| Crystal | Symmetry | Theory | Result |
|---|---|---|---|
| WCrCo<sub>6</sub> | Pmm2 | PET-OMat-S (machine-learned potential) | unit cell volume (8 atoms) 89.13 Å³; volume per atom 11.14 Å³ |
| Sc4PAsBiSb | P2/m | r²SCAN | unit cell volume 181.7 Å³; number of formula units Z 1; volume per atom 22.71 Å³ |
| L21 ScAu<sub>2</sub>In | - | GGA-PBEsol | unit cell volume (Z = 4) 298.9 Å³; volume per atom 18.68 Å³ |
| B2 nickel monoaluminide | - | revTPSS | cell volume (Z = 1) 23.42 Å³ |
| Be<sub>3</sub>HgS<sub>3</sub>Se | P3m1 | GGA-PBEsol | volume of the unit cell (Z = 1) 138.9 Å³ |
| Na<sub>2</sub>KAt<sub>3</sub> | P-3m1 | r²SCAN | cell volume (Z = 1) 242.5 Å³ |
| Ho4PtCd | F-43m | r²SCAN | unit cell volume (Z = 16) 2482 Å³ |
| CuGa<sub>4</sub> | Cmmm | r²SCAN | unit cell volume (10 atoms) 170.5 Å³; volume per atom 17.05 Å³ |
| RbNaPb<sub>2</sub>Sb<sub>2</sub> | P3m1 | r²SCAN | cell volume 220.5 Å³; number of formula units Z 1; volume per atom 36.75 Å³ |
| Zr2InAl | Cmmm | GGA-PBEsol | unit cell volume 160.9 Å³; number of formula units Z 2 |
| NiNb<sub>3</sub>(PO<sub>4</sub>)<sub>6</sub> | P1 | r2SCAN+U | unit-cell volume (34 atoms) 467.2 Å³ |
| Sc<sub>2</sub>Zr<sub>3</sub>Sb<sub>4</sub> | P6<sub>3</sub>/mcm | r²SCAN | volume of the unit cell 402.7 Å³; number of atoms in the cell 18 |
| B2 EuCd | - | r²SCAN | unit cell volume (2 atoms) 59.64 Å³ |
| Sr<sub>4</sub>Br<sub>7</sub>Cl | Pm | PET-OMAD-S+D3(BJ) (machine-learned potential) | unit cell volume 377.5 Å³; number of formula units Z 1 |
| CoCl<sub>3</sub> (cobaltic chloride) | C2/m | r2SCAN+rVV10 | volume of the conventional unit cell 317.0 Å³; number of formula units Z 4 |
| GaPd2Sm | Pnma | r²SCAN | cell volume 299.4 Å³; number of formula units Z 4 |
| Cd<sub>2</sub>HgTe<sub>3</sub> | P3m1 | r²SCAN | unit cell volume 212.0 Å³; number of atoms in the cell 6 |
| CdZn<sub>5</sub>S<sub>4</sub>TeSe | Cm | GGA-PBEsol | unit cell volume (Z = 2) 524.4 Å³; volume per atom 21.85 Å³ |
| CsAgGa<sub>2</sub>I<sub>8</sub> | P-3 | r2SCAN+rVV10 | conventional cell volume (12 atoms) 472.4 Å³ |
| Sc2InN3 | I4/mmm | PET-OMAD-S (machine-learned potential) | cell volume (12 atoms) 139.6 Å³; volume per atom 11.64 Å³ |
| SrGaSi | P-6m2 | r²SCAN | unit cell volume 71.58 Å³; number of atoms in the cell 3 |
| TaNb<sub>4</sub>Cd<sub>5</sub> | Amm2 | r²SCAN | unit cell volume 390.2 Å³; number of atoms in the cell 20 |
| CuFeSb | R3m | r²SCAN | conventional cell volume (hexagonal axes) 300.1 Å³; number of atoms in the cell 18 |
| Bi<sub>2</sub>AlCrO<sub>6</sub> | P2<sub>1</sub>/c | r2SCAN+U | conventional cell volume (Z = 2) 225.2 Å³ |